At the r²SCAN level, ScZr2Ir (Immm) shows a C_abs/V of a small sphere in water (400–700 nm) of 15 μm²/μm³ and a C_abs/V of a small sphere in water (700–1350 nm) of 4.9 μm²/μm³.